First-principles data

O6Sr2TiV (#12) by r²SCAN+U => electron DOS mass mde 1.4 mₑ, effective density of states in the conduction band at 300 K 4.1e+19 per cm³, energy of the next same-spin conduction band above the lowest conduction band 0.00 eV, hole effective mass 3.8 mₑ, mdh* 4.5 mₑ, valence band effective density of states Nv at 300 K 2.4e+20 per cm³
Ce2Cl2O7Ta2 (#12) by r²SCAN+U => electron DOS mass mde 5.6 mₑ, effective density of states in the conduction band at 300 K 3.3e+20 per cm³, energy of the next same-spin conduction band above the lowest conduction band 0.36 eV, mdh* 22 mₑ, valence band effective density of states Nv at 300 K 2.7e+21 per cm³, energy separation to the next valence band of the same spin 0.01 eV
Cl3Cs2IPb (#107) by r²SCAN+rVV10 => electron DOS mass mde 0.86 mₑ, effective density of states in the conduction band at 300 K 2e+19 per cm³, E_CB2 − E_CB1 0.00 eV, hole effective mass 0.46 mₑ, mdh* 1.2 mₑ, valence band effective density of states Nv at 300 K 3.4e+19 per cm³
Ba5O11Ta2 (#15) by r2SCAN => electron DOS mass mde 2.6 mₑ, effective density of states in the conduction band at 300 K 1e+20 per cm³, E_CB2 − E_CB1 0.03 eV, hole effective mass 4.4 mₑ, mdh* 5.3 mₑ, valence band effective density of states Nv at 300 K 3e+20 per cm³
Ba3P4Si2 (#15) by r²SCAN+rVV10 => electron DOS mass mde 0.38 mₑ, effective density of states in the conduction band at 300 K 5.9e+18 per cm³, E_CB2 − E_CB1 0.69 eV, hole effective mass 0.98 mₑ, mdh* 2.0 mₑ, valence band effective density of states Nv at 300 K 7.2e+19 per cm³
AgPRbS3 (#12) by r²SCAN+rVV10 => electron DOS mass mde 0.89 mₑ, effective density of states in the conduction band at 300 K 2.1e+19 per cm³, E_CB2 − E_CB1 0.89 eV, hole effective mass 1.3 mₑ, mdh* 2.2 mₑ, valence band effective density of states Nv at 300 K 8.2e+19 per cm³
C8H12FeN2O4S (#26) by r²SCAN+rVV10 => electron DOS mass mde 16 mₑ, effective density of states in the conduction band at 300 K 1.6e+21 per cm³, energy of the next same-spin conduction band above the lowest conduction band 0.00 eV, mdh* 26 mₑ, valence band effective density of states Nv at 300 K 3.4e+21 per cm³, energy separation to the next valence band of the same spin 0.00 eV
C6H3ClF5N (#2) by r²SCAN+rVV10 => electron DOS mass mde 0.74 mₑ, effective density of states in the conduction band at 300 K 1.6e+19 per cm³, E_CB2 − E_CB1 0.68 eV, hole effective mass 8.3 mₑ, mdh* 7.9 mₑ, valence band effective density of states Nv at 300 K 5.6e+20 per cm³